{"compound": "monoclinic C6Br4O6Ru2", "space_group": "#12", "system": "at 0.5 GPa", "method": "r2SCAN+D3(BJ)", "distance from Ru to its farthest first-shell neighbor [Å]": 1.902, "relative change in volume ΔV/V_0 [%]": -3.720}
{"compound": "orthorhombic La3RuGa", "space_group": "#69", "method": "r2SCAN", "distance from Ru to its farthest first-shell neighbor [Å]": 3.378}